MnRuIrMgC (space group #47)
functional: MACE-MPA-0 (machine-learned potential)
remark: not the ground state
volume: 13.1 Å³/atom

UO<sub>2</sub>Br (space group #63)
functional: LDA+U+SOC
largest spin moment on one atom: 0.769 μB
largest orbital moment on one atom, in size: 1.735 μB

amorphous 38.9In<sub>2</sub>O<sub>3</sub>-34.7SiO<sub>2</sub>-15.3SnO<sub>2</sub>-11.1ZnO (mol%)
functional: r2SCAN+rVV10
remark: a learned potential made the glass; this method failed its lab check; its conductivities tend to be low
Allen-Feldman thermal conductivity (100 K): 0.385 W/(m K)
Allen-Feldman thermal conductivity (150 K): 0.493 W/(m K)
Allen-Feldman thermal conductivity (200 K): 0.564 W/(m K)
Allen-Feldman thermal conductivity (250 K): 0.613 W/(m K)
Allen-Feldman thermal conductivity (400 K): 0.689 W/(m K)
Allen-Feldman thermal conductivity (500 K): 0.713 W/(m K)

Ga<sub>16</sub>Zn<sub>5</sub>O<sub>2</sub>N<sub>18</sub> (space group #8)
functional: DFT-r2SCAN
volume: 12.8 Å³/atom

Sn<sub>3</sub>InPt<sub>2</sub>Ca<sub>2</sub> (space group #8)
functional: DFT-r2SCAN
elastic constant (C46): 0.1 GPa

ordered Sn<sub>0.25</sub>Ge<sub>0.5</sub>Si<sub>0.25</sub>O<sub>2</sub> (space group #71)
functional: DFT-PBEsol
mean electron mass: 0.26 m_e

BaSrGe3 (space group Cmcm)
functional: DFT-r2SCAN
width of hyperbolic range: 0.00 eV
mean interband ε2 from 800 to 2500 nm: 15

Rb2IrBrCl5 (space group I4mm)
functional: r2SCAN+rVV10
quadrupole coupling size (Br): 318 MHz
highest NQR line (Br): 159 MHz

Ba<sub>4</sub>OCl<sub>6</sub> (space group #186)
functional: r2SCAN+rVV10 and r2SCAN
remark: signs depend on the cell's orientation
piezoelectric stress coefficient (e15): 0.05 C/m²
piezoelectric stress coefficient (e31): 0.08 C/m²
piezoelectric stress coefficient (e33): -0.33 C/m²

AlAs0.625Sb0.375/GaAs on AlP0.5625Sb0.4375(001)
functional: HSE06 with spin–orbit coupling
electron barrier from the first layer into the second: -0.353 eV
hole barrier from the first layer into the second: -0.109 eV
computed first layer's gap: 1.462 eV
computed second layer's gap: 1.000 eV

C<sub>9</sub>H<sub>14</sub>N<sub>4</sub>O<sub>3</sub> (space group #7)
functional: r2SCAN+rVV10
electron mass (along a): 2.2 m_e
electron mass (along b): 18 m_e
electron mass (normal to the ab plane): 23 m_e

SnNiF<sub>6</sub> (space group #148), under uniaxial strain of -1% in the [0001] direction
functional: vdW-DF-C09
remark: doubtful: it relaxed to a cell whose proportions differ from the given one's by over 8%
net moment: 0.25 μB/atom

Ni<sub>5</sub>Mn<sub>3</sub> (space group #65)
functional: r2SCAN, with independent particles
film's extinction coefficient k at 365 nm: 3.51
film's refractive index n at 365 nm: 1.86

C9H11Br2NO2 (space group P-1)
functional: r2SCAN+rVV10
energy above hull: 268 meV/atom
cohesive energy: 4.54 eV/atom
density: 2.26 g/cm³

Ti<sub>4</sub>Lu<sub>2</sub>O<sub>11</sub> (space group #15), N substituting for O, Wyckoff site 4e at 0, 0.68, 0.25, growth conditions giving the lowest defect formation energy
functional: r2SCAN with HSE06 band edges
remark: further charges may be stable
formation energy with Fermi level at valence band top (charge +3): -2.45 eV
formation energy with Fermi level at valence band top (charge +2): -0.98 eV
formation energy with Fermi level at valence band top (charge +1): 0.79 eV
formation energy with Fermi level at valence band top (charge 0): 2.53 eV
formation energy with Fermi level at valence band top (charge -1): 4.23 eV

PrNaO<sub>2</sub> (space group #141), C substituting for O, at the chemical potential limit most favorable to the defect
functional: r2SCAN with HSE06 band edges
remark: further charges may be stable
formation energy with Fermi level at valence band top (charge +4): -5.56 eV
formation energy with Fermi level at valence band top (charge +3): -2.79 eV
formation energy with Fermi level at valence band top (charge +2): -0.07 eV
formation energy with Fermi level at valence band top (charge +1): 2.06 eV
formation energy with Fermi level at valence band top (charge -1): 6.76 eV
formation energy with Fermi level at valence band top (charge -2): 10.65 eV

La<sub>3</sub>CaBa<sub>4</sub>Te<sub>8</sub> (space group #166)
functional: r2SCAN+rVV10
unscreened plasma energy of free electrons: 3.18 eV
lowest plasmon: 1.24 eV
width of clear window above plasmon: 0.00 eV
sunlight absorbed by an opaque piece: 72 %
daylight through a 10 nm film: 89 %
width of hyperbolic range: 0.00 eV

Cu<sub>2</sub>Ti<sub>3</sub>Sc (space group #99)
functional: DFT-r2SCAN
states at the Fermi level per eV per atom of its element (Sc 3d): 0.94
states at the Fermi level per eV per atom of its element (Ti 3d): 0.79
states at the Fermi level per eV per atom of its element (Cu 3d): 0.092

PdFeTi<sub>2</sub> (space group #123)
functional: DFT-r2SCAN
absorption of a small sphere in water (400 to 700 nm): 14 μm²/μm³
absorption of a small sphere in water (700 to 1350 nm): 6.1 μm²/μm³

W<sub>5</sub>NbTa<sub>2</sub> (space group #25)
functional: DFT-PBEsol
density of states within about 0.2 eV of the Fermi level: 0.796 states/eV per atom
shear modulus (Hill average): 92.72 GPa
Young's modulus (Hill average): 249.4 GPa
Poisson's ratio (Hill average): 0.345
longitudinal speed of sound in a polycrystal: 4.777 km/s
transverse speed of sound in a polycrystal: 2.324 km/s

NiO<sub>4</sub>F<sub>2</sub> (space group #29)
functional: r2SCAN+rVV10
mean on site force constant (Ni): 294 N/m
mean on site force constant (O): 386 N/m
mean on site force constant (F): 130 N/m

NpNaRb<sub>2</sub>Cl<sub>6</sub> (space group #14)
functional: r2SCAN+rVV10
energy above hull: 32 meV/atom
cohesive energy: 3.92 eV/atom
density: 3.55 g/cm³
formation energy with spin-orbit coupling: -2.341 eV/atom

WSe<sub>3</sub> (space group #221), +2.4% (001) biaxial strain
functional: DFT-r2SCAN
remark: doubtful
lowest optical phonon at the zone centre (negative if imaginary): -102.7 cm⁻¹

AlZn<sub>2</sub>Cu<sub>5</sub> (space group #139)
functional: DFT-r2SCAN
lattice constant a: 3.735 Å
lattice constant c: 14.05 Å
density: 8.054 g/cm³
mean distance to the nearest neighbour: 2.555 Å
shortest distance between two atoms: 2.554 Å